Calculated properties

Compound	Space group	Case	Theory	Remark	Result
Ca6TeSe5	C2/m	at 600 K	r2SCAN+rVV10	-	third-order force as a percentage of the second-order force for classical thermal displacements 26; 100 × τ_4ph⁻¹/τ_total⁻¹ for heat-carrying modes 14
COS	R3m	at 4 GPa	r2SCAN+D3(BJ)	-	volume 16 Å³ per atom
V2O3F	Imma	-	r2SCAN+U	-	dNN(V–O) 1.76 Å; dNN(V–F) 2.02 Å
BaBr2F8	I-4	-	DFT (r2SCAN)	-	heat of formation -1.9 eV atom⁻¹
HfO2	Pca21	Sc on Hf's site next to Sr on Hf's site	hybrid DFT (HSE06)	-	E(−1/0) - E_VBM 0.82 eV; E_CBM - E(−1/0) 5.26 eV; E(−3/−1) - E_VBM 1.62 eV; E_CBM - E(−3/−1) 4.47 eV
ZnNi2O3(O2)	C2/m	-	DFT (r2SCAN)	only rough, in a semimetal	intermediate-to-maximum principal plasma frequency ratio 0.66
LiNiPO4	Imma	-	r2SCAN+U	-	heat of formation -2.2 eV atom⁻¹
tetragonal ZnGeAs2(101) deposited on tetragonal CuInSe2(101), fit 2	-	-	r2SCAN+rVV10 with HSE06 band edges	this method missed its lab check	hole barrier from ZnGeAs2 into CuInSe2 0.50 eV; electron barrier from CuInSe2 into ZnGeAs2 0.78 eV